DFT results

Sr3Pt4Al4 [I-43m] | r²SCAN | quadrupole coupling size (Al): 3.62 MHz | highest NQR line (Al): 1.09 MHz
ThHfN2Se [P21/m] | r²SCAN | quadrupole coupling size (Hf): 2825 MHz | highest NQR line (Hf): 604 MHz | field gradient Vzz (Se): 4.15 ×10²¹ V/m² | field gradient's asymmetry (Se): 0.65
Ca2Ag4Zn3In [P-4m2] | r²SCAN | quadrupole coupling size (In): 165 MHz | highest NQR line (In): 27.5 MHz
Sr2CaZn3Sn4 [P-4m2] | r²SCAN | quadrupole coupling size (Ca): 1.86 MHz | highest NQR line (Ca): 0.399 MHz
Ba2GaSbO [P2_1/m] | r2SCAN+rVV10 | quadrupole coupling size (Sb): 224 MHz | highest NQR line (Sb): 65.7 MHz | field gradient Vzz (O): 5.30 ×10²¹ V/m² | field gradient's asymmetry (O): 0.22 | quadrupole coupling size (O): 3.28 MHz | highest NQR line (O): 0.976 MHz
LaPdZn2Si [Imm2] | r²SCAN | quadrupole coupling size (Pd): 78.0 MHz | highest NQR line (Pd): 22.4 MHz | field gradient Vzz (Si): 2.21 ×10²¹ V/m² | field gradient's asymmetry (Si): 0.57
La2Ni4InSb3 [P-4m2] | r²SCAN | quadrupole coupling size (In): 234 MHz | highest NQR line (In): 39.0 MHz
Hf2ZnGa [P4/mmm] | r²SCAN | quadrupole coupling size (Zn): 13.8 MHz | highest NQR line (Zn): 4.13 MHz | field gradient Vzz (Ga): -5.80 ×10²¹ V/m² | field gradient's asymmetry (Ga): 0.00 | quadrupole coupling size (Ga): 24.0 MHz | highest NQR line (Ga): 12.0 MHz
Hf3Ti3Sn [P6_3/m] | r²SCAN | quadrupole coupling size (Ti): 3.25 MHz | highest NQR line (Ti): 0.627 MHz | field gradient Vzz (Sn): -1.27 ×10²¹ V/m² | field gradient's asymmetry (Sn): 0.03
LiLa2FeO6 [R-3] | r2SCAN+U | quadrupole coupling size (La): 21.6 MHz | highest NQR line (La): 4.63 MHz | field gradient Vzz (Fe): 0.23 ×10²¹ V/m² | field gradient's asymmetry (Fe): 0.21 | field gradient Vzz (O): 8.10 ×10²¹ V/m² | field gradient's asymmetry (O): 0.12
KSrVO4 [Pnma] | r²SCAN | quadrupole coupling size (Sr): 49.6 MHz | highest NQR line (Sr): 7.60 MHz | field gradient Vzz (V): 1.05 ×10²¹ V/m² | field gradient's asymmetry (V): 0.16 | quadrupole coupling size (V): 1.32 MHz | highest NQR line (V): 0.281 MHz
YFe2BC [Cmcm] | r²SCAN | quadrupole coupling size (B): 0.793 MHz | highest NQR line (B): 0.398 MHz | field gradient Vzz (C): -1.29 ×10²¹ V/m² | field gradient's asymmetry (C): 0.65
LaAu4Ge [Cmcm] | r²SCAN | quadrupole coupling size (Ge): 17.0 MHz | highest NQR line (Ge): 2.81 MHz
CsMgScSe3 [P2_1/m] | r2SCAN+rVV10 | quadrupole coupling size (Mg): 4.02 MHz | highest NQR line (Mg): 1.08 MHz | field gradient Vzz (Sc): 1.17 ×10²¹ V/m² | field gradient's asymmetry (Sc): 0.81 | quadrupole coupling size (Sc): 6.22 MHz | highest NQR line (Sc): 1.24 MHz
ZrTi6Sb6 [P6/mmm] | r²SCAN | quadrupole coupling size (Ti): 29.1 MHz | highest NQR line (Ti): 5.90 MHz
Tm6CoBi2 [P-62m] | r2SCAN+rVV10 | quadrupole coupling size (Bi): 64.4 MHz | highest NQR line (Bi): 10.7 MHz